| formula | space group | theory | result |
|---|---|---|---|
| Mn<sub>5</sub>OsIrGa | Pmm2 | r2SCAN | volume of the unit cell (8 atoms) 111.0 Å³ |
| Au<sub>5</sub>In<sub>2</sub>Ga | P1 | r2SCAN | conventional cell volume (Z = 1) 156.6 Å³ |